NbNF (#123)
functional: r2SCAN, from the optical spectrum
free-carrier plasma frequency ωp: 6.07 eV

Sc3Rh2Ga9 (Immm)
functional: r2SCAN, from the optical spectrum
free-carrier plasma frequency ωp: 3.11 eV

Fe-Ir compound Fe4Ir (#166)
functional: r2SCAN+rVV10, from the optical spectrum
free-carrier plasma frequency ωp: 4.87 eV